* HgGeS [Pmmn], (012) surface, ending in S over Hg: r2SCAN+rVV10 tensile surface stress averaged over directions 0.4 N/m